Compound	Symmetry	System	Functional	Enthalpy of formation [eV/atom]
LaFe2Si	#194	-	PET-OMat-S (machine-learned potential)	-0.35
SrCa2PbTeSe3	#6	-	PBEsol	-1.56
Nb6AlSb	#210	2 + 2 superlattice	r2SCAN	-0.29
Ti2IrAu	#123	-	r2SCAN	-0.69
ordered In0.5Al0.5P0.5As0.5	#8	-	HSE06	-0.50
RbPbYTe3	P21/m	-	r2SCAN+rVV10	-1.19
Sc2Au2CuAg	#139	-	PBEsol	-0.58
MgIn8Sn2	P4/mmm	-	r2SCAN	0.06